K₂Sb₆Sn₂Zn₃ (I4̄3m) was studied in HSE06, where its calculated band gap equals 0.9 eV.

Within r²SCAN+rVV10, Ba₂Cd₂P₃ (C2/m) is found to have a calculated band gap of 0.5 eV.

Within revTPSS, AlLaO₆W (P312) is found to have a calculated band gap of 3.2 eV.

Within HSE06, MnScSe₃Tl (Cmcm) is found to have a calculated band gap of 2.1 eV.

Cs₂Li₂P₂Se₆ (C2/m) was studied in HSE06, where its calculated band gap equals 2.4 eV.

K4CaSi3O9 (Ama2) was studied in HSE06, where its calculated band gap equals 6.0 eV.

Ni2Si (P-62m) was studied in HSE06, where its calculated band gap equals 0.0 eV. As measured, Ni2Si (Pnma) has a band gap of 0 eV (metallic, no gap).

BaCe2FeS5 (I4/mcm) was studied in r2SCAN, where its calculated band gap equals 0.3 eV.

S₅₁Sb₂Sn₂₅ (P3) was studied in HSE06+D3, where its calculated band gap equals 0.9 eV.

CdHgZn2Te4 (Cm) was studied in HSE06@PBE, where its calculated band gap equals 1.1 eV.

Within HSE06, Zn2RhF8 (C2/m) is found to have a calculated band gap of 2.2 eV.

Within HSE06, BaBi₂Na₂Rb₂ (R3̄m) is found to have a calculated band gap of 0.7 eV.